PBEsol gives CaPdSiN [P4/nmm] a cell volume (8 atoms) of 124.0 Å³ and a volume per atom of 15.51 Å³.
r2SCAN gives Na2MgSnS4 [I-4] a unit cell volume of 409.8 Å³, a number of atoms in the cell of 16 and a volume per atom of 25.61 Å³.
r2SCAN gives VNiP [Pnma] a unit cell volume (12 atoms) of 140.0 Å³.
PBEsol predicts that Ag2Ti4O9 [P-3c1] has a unit cell volume (30 atoms) of 348.3 Å³.
PET-OMat-S (machine-learned potential) gives PbCdS2 [P3m1] a cell volume V (4 atoms) of 123.3 Å³.
r2SCAN gives In4GaP5 [I-4] a cell volume of 491.0 Å³ and a number of atoms in the cell of 20.
SevenNet-l3i5 (machine-learned potential) predicts that WCo3Si4 [R3] has a unit cell volume (hexagonal axes) of 290.0 Å³ and a number of atoms in the cell of 24.
r2SCAN predicts that Ag2Hg2AsI3 [P-4m2] has a cell volume of 280.2 Å³ and a number of formula units Z of 1.
MACE-MPA-0 (machine-learned potential) gives Hf3ZrO8 [Pmm2] a cell volume V of 136.8 Å³ and a number of atoms in the cell of 12.
HSE06 predicts that TlPaO3 [Pm-3m] has a cell volume V (5 atoms) of 83.20 Å³.
r2SCAN+U gives RaMnF6 [R-3m] a conventional cell volume (hexagonal axes) of 350.2 Å³ and a number of atoms in the cell of 24.
r2SCAN predicts that Nb6Ni16Ge7 [Fm-3m] has a unit cell volume of 1465 Å³ and a number of formula units Z of 4.